Computed values

| formula | space group | method | result |
|---|---|---|---|
| CaAlSiN3 | P21 | PBEsol | volume of the conventional unit cell 140.2 Å³; number of formula units Z 2; volume per atom 11.68 Å³ |
| cesium lithium zirconium fluoride (CsLiZrF6) | P312, No. 149 | HSE06 | cell volume 171.0 Å³; number of formula units Z 1 |
| scandium indium selenide (Sc2InSe) | R3m, No. 160 | MACE-MPA-0 (machine-learned potential) | cell volume (hexagonal axes, Z = 3) 274.4 Å³; volume per atom 22.86 Å³ |
| hafnium zinc carbide (Hf3ZnC2) | P-3m1, No. 164 | PBE | conventional cell volume 90.60 Å³; number of formula units Z 1 |